DFT results

- ThNI (space group #129): r2SCAN electronic permittivity by r2SCAN 5.70